tetragonal BTO, W_Ba by DD-RSH-CAM (remark: By its imaginary polar vibration the perfect crystal would distort at 0 K, and these numbers are for the undistorted form) -> mean phonon energy Eph for capture of a hole by the +3 charge state 77 meV, free-to-bound emission linewidth at 300 K (hole capture in charge state +3) 0.74 eV